{"compound": "AlZn4Cu7", "space_group": "P-1, No. 2", "method": "r2SCAN meta-GGA", "bulk modulus B [GPa]": 138}